* ScNaS2 (space group P-3m1, #164): GGA-PBEsol (remark: without LO-TO splitting) highest zone-center phonon 356 cm-1